Calculated properties

crystal	space group	functional	remark	result
BaP4Rh6	No. 187	DFT-r2SCAN	-	total magnetic moment per formula unit 0.00 μB
BaBiLaO6Sr	No. 2	DFT-HSE06	-	magnetic moment 0.00 μB per formula unit
Ge16O48PbZn15	No. 146	r²SCANh	-	total spin moment per formula unit 0.00 μB
In3NaZr2	No. 123	r²SCAN+rVV10	-	M_tot 0.00 μB per formula unit
FeHI	No. 194	DFT-PBEsol	not the ground state	M_tot 2.66 μB per formula unit
MnAl2O4 spinel	Fd-3m	DFT-PBE	-	total magnetic moment per formula unit 0.00 μB
Ni7Pt48Y2Zn7	No. 225	DFT-r2SCAN	the magnetic order is undecided	magnetic moment per formula unit 12.78 μB
Cs4InNaSn3	No. 9	DFT-r2SCAN	-	magnetic moment per formula unit 0.00 μB
AgF7Ru	No. 74	DFT-PBE	-	total spin moment 0.00 μB/formula unit
BaCu3Ge3Mn	No. 129	r²SCAN+rVV10	-	magnetic moment 0.00 μB per formula unit
Ru4Sc2WZr	No. 166	DFT (LDA)	-	magnetic moment 0.00 μB/formula unit
Mg2Hf3Ta2N8H2	P-3m1	DFT-r2SCAN	-	magnetic moment 0.00 μB per formula unit
rocksalt tantalum monocarbide	-	DFT-r2SCAN	-	total spin moment 0.00 μB per formula unit
Rb2Ta3Br9	C2/m	DFT-r2SCAN	-	total magnetic moment per formula unit 0.00 μB
CaO8P2Rb3	No. 12	DFT-r2SCAN	-	total spin moment 1.00 μB per formula unit
calcium diboride	No. 191	r²SCAN+rVV10	-	total spin moment 0.00 μB per formula unit
Al3Ga2Mo	No. 182	DFT-r2SCAN	-	magnetic moment 0.00 μB per formula unit
AlCo7FeTa3	No. 156	DFT-HSE06	another spin order may be lower	magnetic moment 16.40 μB per formula unit
Co2TiZn	No. 225	DFT-r2SCAN	-	total spin moment per formula unit 0.00 μB
FeMnSe2	No. 115	DFT (LDA)	other calculations of this phase find no net moment	total spin moment 1.62 μB/formula unit
BrO5ScZr2	No. 11	HSE06+D3	-	net moment m per formula unit 0.00 μB
BMnO3	No. 167	DFT-r2SCAN	another spin order may be lower	M_tot 4.0 μB per formula unit
Cu2Mn2Rb2STe3	No. 5	DFT-HSE06	not the ground state	total spin moment 10.0 μB/formula unit
Pt2Xe3F14	P-1	r²SCAN+D4	-	net moment m per formula unit 0.00 μB
MnS4Sn	No. 10	DFT-r2SCAN	other calculations of this phase find no net moment	total spin moment 2.98 μB per formula unit
BaH5Li2Na	No. 123	DFT-r2SCAN	-	net magnetic moment 0.00 μB per formula unit
Cr3CsS3	No. 176	DFT-PBE	-	net magnetic moment 0.00 μB per formula unit
K2NiF4-type La2NiO4	-	DFT-PBEsol	-	M_tot 0.48 μB per formula unit
S4SnV	No. 65	DFT-PBE	another spin order may be lower	total spin moment per formula unit 1.05 μB
KNi2S3	P-3m1	r²SCAN+rVV10	-	net moment 0.00 μB/formula unit
CuF5Sr	No. 15	DFT-r2SCAN	-	net magnetic moment 0.00 μB per formula unit
Cu3O14P4	No. 14	DFT-r2SCAN	-	net moment 1.00 μB/formula unit